- tetragonal MgGeP2 in I-42d: r2SCAN meta-GGA constant-volume heat capacity at 50 K 17.2 J/(mol K), constant-volume heat capacity at 100 K 42.0 J/(mol K), constant-volume heat capacity at 200 K 74.4 J/(mol K), constant-volume heat capacity at 298 K 86.4 J/(mol K), constant-volume heat capacity at 600 K 96.0 J/(mol K), constant-volume heat capacity at 1000 K 98.4 J/(mol K)